r²SCAN run on Hf2Zr8MnBi5 (space group I422) finished: volume of the unit cell (Z = 2) = 729.0 Å³, volume per atom = 22.78 Å³
r²SCAN run on Ba2MgZn4Sn3 (space group P-4m2) finished: volume of the unit cell (10 atoms) = 252.5 Å³
r²SCAN run on ScV3O9 (space group C2/c) finished: unit cell volume = 854.9 Å³, number of formula units Z = 4
r2SCAN+rVV10 run on Sn6SbAs2Te3 (space group C2/m) finished: conventional cell volume = 671.5 Å³, number of formula units Z = 2, volume per atom = 27.98 Å³
r²SCAN run on Fe3Co3Pt2Ni2 (space group P4mm) finished: unit cell volume = 120.9 Å³, number of atoms in the cell = 10
revTPSS run on Mg2NiPd (space group Fm-3m) finished: volume of the conventional unit cell = 235.4 Å³, number of formula units Z = 4, volume per atom = 14.71 Å³
PBE run on Nb3Bi (space group Pm-3n) finished: unit-cell volume (8 atoms) = 154.8 Å³, volume per atom = 19.35 Å³
r²SCAN run on zinc blende manganese(II) selenide finished: unit cell volume (8 atoms) = 199.3 Å³, volume per atom = 24.91 Å³
r²SCAN run on In3AlGa2N3Sb3 (space group P31m) finished: unit cell volume (Z = 1) = 260.1 Å³, volume per atom = 21.67 Å³
SCAN+rVV10 run on molybdenum trifluoride (MoF3) (space group Pm-3m) finished: unit cell volume (Z = 1) = 68.77 Å³
r²SCAN run on ThFeAl4 (space group Pmma) finished: volume of the unit cell = 212.6 Å³, number of atoms in the cell = 12
PBE+U run on V2Rh4O9 (space group Pbam) finished: unit cell volume = 357.9 Å³, number of atoms in the cell = 30, volume per atom = 11.93 Å³